Computed values

When Ba on Hf's site next to interstitial Li in monoclinic HfO2 (space group P21/c) is calculated with HSE, the metastable (0/-1) level relative to the valence band maximum is 1.34 eV and the metastable (0/-1) level's depth below the conduction band minimum is 4.35 eV. We ran PBE0 on Al-site Si in theta-aluminium oxide (space group C2/m, no. 12) and found that its metastable (+1/0) level relative to the valence band maximum is 6.64 eV and its metastable (0/-1) level relative to the valence band maximum is 6.52 eV.